Simulation summary

Ba6PS4 in Cmcm, No. 63 by r2SCAN+rVV10 => volume magnetization μ_0M 0.028 T, spin polarisation at the Fermi level 37 %
Ti2PdZn3 in Cmmm, No. 65 by r²SCAN => volume magnetization μ_0M 0.17 T, spin polarisation at the Fermi level 1 %
Am6VO12 in R-3 by r²SCAN => volume magnetization μ_0M 1.52 T, spin polarisation at the Fermi level 100 %
Rb2CaPu3O12 in P-1 by r2SCAN+U => volume magnetization μ_0M 0.076 T
Cu2NbV3(PO4)6 in P1 by r2SCAN+U => volume magnetization μ_0M 0.10 T
NaFeCrF6 in P321, No. 150 by r2SCAN+U => volume magnetization μ_0M 0.52 T
Cr2O(PO4)2 in Pnma, No. 62 by r2SCAN+U => volume magnetization μ_0M 0.29 T, spin polarisation at the Fermi level 100 %
Ag3Sc3NpS8 in R-3m by r²SCAN => volume magnetization μ_0M 0.11 T